MACE-MPA-0 (machine-learned potential) predicts that Ti₅Pd (space group Cmmm, No. 65) has a cell volume V of 198.1 Å³, a number of atoms in the cell of 12 and a volume per atom of 16.50 Å³.

PET-OMat-S (machine-learned potential) predicts that Zr₂HgSn (space group P4/mmm, No. 123) has a cell volume of 87.51 Å³ and a number of formula units Z of 1.

DFT-r2SCAN predicts that KFeO₃ (space group R-3m, No. 166) has a unit-cell volume (hexagonal axes, 30 atoms) of 379.5 Å³.

DFT-PBEsol gives Sc6SnGeS4 (space group C2/m) a volume of the unit cell of 446.4 Å³ and a number of formula units Z of 2.

r²SCAN-L predicts that ZnSe (space group Fm-3m) has a unit cell volume (8 atoms) of 152.0 Å³.

DFT-r2SCAN predicts that La3NiIr (space group C2/m) has a unit cell volume (Z = 4) of 585.8 Å³.

DFT-PBEsol predicts that Hf₂V (space group P4/nmm, No. 129) has a conventional cell volume (6 atoms) of 111.7 Å³.

SevenNet-l3i5 (machine-learned potential) predicts that GeSi₃O₈ (space group P312, No. 149) has a unit cell volume of 400.6 Å³, a number of formula units Z of 2 and a volume per atom of 16.69 Å³.